Simulation summary

Crystal & Space group & Case & Theory & Result \\
\hline
Cd4RbAs3 & R-3m & - & r2SCAN+rVV10 & mean absorption of a small sphere in water from 400 to 700 nm 7.6 μm² per μm³ \\
SnAgSb3Te3 & R3m & wavelength: 633, thickness: 10 & r2SCAN meta-GGA & mean absorption of a small sphere in water from 400 to 700 nm 5.9 μm² per μm³; mean absorption of a small sphere in water from 700 to 1350 nm 1.7 μm² per μm³; mean ε2 of the transitions between bands from 800 to 2500 nm 110.8 \\
SnMgBa & P4/nmm & - & r2SCAN meta-GGA & mean absorption of a small sphere in water from 400 to 700 nm 11.5 μm² per μm³ \\